{"formula": "RbK2P", "sg": "Fm-3m", "xc": "GGA-PBEsol", "conventional cell volume (16 atoms) [Å³]": 494.3}
{"formula": "CsGaTiO4", "sg": "Cm", "xc": "r2SCAN meta-GGA", "conventional cell volume [Å³]": 529.5, "number of atoms in the cell": 28}
{"formula": "CsGaO2", "sg": "C2/c", "xc": "r2SCAN meta-GGA", "conventional cell volume (16 atoms) [Å³]": 345.3}
{"formula": "NbV5", "sg": "Cmmm", "xc": "GGA-PBEsol", "conventional cell volume [Å³]": 165.0, "number of formula units Z": 2}
{"formula": "lithium gallium nitride", "sg": "Ia-3", "xc": "r2SCAN meta-GGA", "conventional cell volume [Å³]": 873.6, "number of atoms in the cell": 96, "volume per atom [Å³]": 9.100}
{"formula": "vanadium digermanide", "sg": "I4/mmm", "xc": "r2SCAN meta-GGA", "conventional cell volume [Å³]": 86.85, "number of formula units Z": 2}
{"formula": "Cs2KSmCl6", "sg": "Fm-3m", "xc": "r²SCAN+rVV10", "conventional cell volume (Z = 4) [Å³]": 1401}
{"formula": "Ti2Ge", "sg": "I4/mcm", "xc": "HSEsol", "conventional cell volume (12 atoms) [Å³]": 186.9, "volume per atom [Å³]": 15.58}